Simulation summary

Ti2MoS4Se2 (P-6m2) | r2SCAN+D3(BJ) | conventional cell volume (9 atoms): 180.5 Å³ | volume per atom: 20.06 Å³
W2NbIr (Ama2) | HSE06 | unit cell volume: 253.6 Å³ | number of formula units Z: 4
Y4InGaN2 (P-6m2) | MACE-MPA-0 (machine-learned potential) | unit-cell volume (8 atoms): 163.0 Å³
LaPdCuZn (R3m) | HSE06 | unit-cell volume (hexagonal axes): 245.5 Å³ | number of atoms in the cell: 12
Hf6RuAs2 (P-62m) | r2SCAN | unit-cell volume (9 atoms): 173.0 Å³
HfPd (P4/nmm) | MACE-MPA-0 (machine-learned potential) | volume of the conventional unit cell (4 atoms): 72.97 Å³ | volume per atom: 18.24 Å³
Sc3ZrNi2 (P4/mmm) | HSE06 | volume of the conventional unit cell (Z = 1): 110.5 Å³
Ag2Au6InSb (C2) | PBEsol | unit cell volume: 360.5 Å³ | number of formula units Z: 2 | volume per atom: 18.03 Å³
Ba5Ti3O10(O2) (Cm) | r2SCAN+rVV10 | cell volume V: 577.6 Å³ | number of atoms in the cell: 40
C16H11BrO (P1) | r2SCAN+D3(BJ) | volume of the conventional unit cell (Z = 1): 296.4 Å³
CaIrGa4 (Pmma) | PET-MAD-S 1.6 (machine-learned potential) | unit cell volume: 220.9 Å³ | number of formula units Z: 2 | volume per atom: 18.41 Å³
Mg6Sn5P12 (I-43m) | r2SCAN | volume of the unit cell (Z = 2): 1257 Å³ | volume per atom: 27.32 Å³
HgIn (P-6m2) | PBE | unit cell volume (2 atoms): 54.30 Å³
Zr2Se (P63/mmc) | PBEsol | unit-cell volume: 126.8 Å³ | number of atoms in the cell: 6 | volume per atom: 21.14 Å³
MnAlSi (P4/nmm) | r2SCAN | conventional cell volume: 83.58 Å³ | number of atoms in the cell: 6
MgCd4S3Te2 (R3m) | PET-OMat-S (machine-learned potential) | unit cell volume (hexagonal axes): 888.3 Å³ | number of formula units Z: 3